{"compound": "LaYO₂Te", "space_group": "I4mm", "method": "r2SCAN+D3(BJ)", "volume per atom [Å^3/atom]": 20.5}
{"compound": "Mg₃Se₂S", "space_group": "Cc", "method": "HSE06", "calculated min. direct gap [eV]": 3.83}
{"compound": "C24H42As2Br2Pd", "space_group": "P-1", "method": "r2SCAN+rVV10", "pressure derivative of the band gap [meV/GPa]": 23.0, "calculated V(dE_g/dV) [eV]": -0.26, "calculated direct band gap deformation potential ∂E_g,dir/∂ln V [eV]": -0.93, "B [GPa]": 11.4}
{"compound": "GeSb₂S₂Te₂", "space_group": "R3m", "method": "rVV10", "minimum optical phonon frequency ω_min at the Γ point (imaginary modes negative) [1/cm]": 27.05}
{"compound": "Mn₃CrO₈", "space_group": "P6₃mc", "system": "T/K = 600", "method": "r2SCAN+U", "κ_L along a in a single 100 nm grain [W/mK]": 6.7, "lattice thermal conductivity κ_L of an individual 100 nm crystallite along the b axis [W/mK]": 6.7, "lattice contribution to the thermal conductivity along c within one grain of size 100 nm [W/mK]": 5.5}
{"compound": "PtSe₂/MoTeS heterobilayer", "method": "HSE06 with r2SCAN's spin-orbit shift", "calculated band gap E_g of the bottom layer [eV]": 1.490, "calculated band gap E_g of the top layer [eV]": 1.741}
{"compound": "Ca2SiF8", "space_group": "C2/m", "system": "(110) surface, ending in F over F and Si, from the bulk band edges", "method": "HSE06", "surface electron affinity (EA) [eV]": 1.91}
{"compound": "CrNbGaC", "space_group": "P63/mmc", "system": "random alloy", "method": "r2SCAN", "mixing enthalpy [meV/atom]": 48.6, "interaction parameter Ω [eV per shared site]": 0.389, "mass density [g/cc]": 7.11, "unit-cell volume increase over the Vegard value [%]": 0.9}
{"compound": "CuGaAlO₃(OH)", "space_group": "Pmn2₁", "method": "r2SCAN+D4", "bulk modulus [GPa]": 153}
{"compound": "LiAlTa2Nb2O12", "space_group": "Cmm2", "system": "(100) surface", "method": "r2SCAN", "molecular H₂ adsorption energy (DFT, r2SCAN) [eV]": -0.21}
{"compound": "Ti₃Mn₂Rh", "space_group": "P4/mmm", "method": "r2SCAN", "real part of the dielectric constant at a wavelength of 633 nm": 5.2, "imaginary part of the dielectric constant at a wavelength of 633 nm": 26}
{"compound": "Hf₃S₃SeTe₂", "space_group": "P31m", "method": "HSE06+D3(BJ)", "calculated lowest direct band-gap energy E_dir [eV]": 1.591}
{"compound": "CoInCrS3", "space_group": "P21/m", "method": "r2SCAN", "plasma frequency ω_p [eV]": 0.97, "Fermi-surface rms average of v_F [×10⁵ m/s]": 2.28, "ρ_0λ product [×10⁻¹⁶ Ω m²]": 124, "minimum plasma energy ħω_p [eV]": 0.18, "maximum plasma frequency [eV]": 1.22, "ρλ product along the best axis [×10⁻¹⁶ Ω m²]": 80.8}
{"compound": "V3W5", "space_group": "Im-3m", "system": "on the lattice of Ta3W5", "method": "HSE06", "N(E) within ~0.2 eV of E_F [states/eV per atom]": 0.474}
{"compound": "Sr₂MgAg₄Sn₃", "space_group": "P-4m2", "method": "r2SCAN", "minimum Ag–Sn interatomic distance [angstrom]": 2.71, "minimum Mg–Ag interatomic distance [angstrom]": 2.79, "minimum Sr–Sn interatomic distance [angstrom]": 3.51}
{"compound": "Zr₂Pd₂AlBi", "space_group": "I-42d", "method": "r2SCAN", "n(Zr 4d) per atom summed over filled states": 2.9, "DOS-weighted average of E − E_VBM over occupied Zr 4d states [eV]": -1.97, "n(Pd 4d) per atom summed over filled states": 9.2, "DOS-weighted average of E − E_VBM over occupied Pd 4d states [eV]": -3.85, "n(Al 3p) per atom summed over filled states": 2.5, "DOS-weighted average of E − E_VBM over occupied Al 3p states [eV]": -1.75}
{"compound": "Zn₅Ga₂", "space_group": "I4/mmm", "method": "r2SCAN", "optical reflectivity R at 450 nm [%]": 87, "optical reflectivity R at 550 nm [%]": 87, "optical reflectivity R at 633 nm [%]": 88, "optical reflectivity R at 650 nm [%]": 88}
{"compound": "MoPt2", "space_group": "Immm", "method": "r2SCAN", "calculated electronic band gap [eV]": 0.00}
{"compound": "InGaVF6", "space_group": "P312", "method": "r2SCAN+U", "average QTAIM charge of In [e]": 0.99, "average QTAIM charge of Ga [e]": 2.18, "average QTAIM charge of V [e]": 1.62, "average QTAIM charge of F [e]": -0.80}
{"compound": "VNi", "space_group": "Pmma", "method": "r2SCAN", "ε″ (interband, 3 eV)": 26, "ε″ (interband, 5 eV)": 10}
{"compound": "Ag2SO3", "space_group": "P21/c", "system": "F on O's site, site 4e at 0.35 0.22 0.78", "method": "r2SCAN with HSE06 band edges", "0–0 transition energy for electron capture starting from charge state +1 [eV]": 1.89, "classical energy barrier to non-radiative electron capture by the defect in charge state +1 [eV]": 0.02}
{"compound": "Co₄Rh", "space_group": "I4/m", "system": "P = 8 GPa", "method": "LDA", "calculated electronic band gap [eV]": 0.00}
{"compound": "Ti3Ni4Bi4", "space_group": "I-42m", "system": "at 300 K", "method": "r2SCAN", "κ_L along a in a single 100 nm grain [W/mK]": 4.0, "lattice thermal conductivity κ_L of an individual 100 nm crystallite along the b axis [W/mK]": 4.0, "lattice contribution to the thermal conductivity along c within one grain of size 100 nm [W/mK]": 3.4}
{"compound": "MnRh₂O₆", "space_group": "P4₂/mnm", "method": "r2SCAN+U", "n(Mn 3d) per atom summed over filled states": 4.8, "normalized first moment of the occupied Mn 3d projected density of states about E_F [eV]": -5.01, "n(Rh 4d) per atom summed over filled states": 6.9, "normalized first moment of the occupied Rh 4d projected density of states about E_F [eV]": -3.64, "n(O 2p) per atom summed over filled states": 4.8, "normalized first moment of the occupied O 2p projected density of states about E_F [eV]": -4.35}